DFT results

Ir5MoTi4 (P4/mmm) was studied in hybrid DFT (HSE06), where its density of states within about 0.2 eV of the Fermi level equals 0.545 states/eV per atom.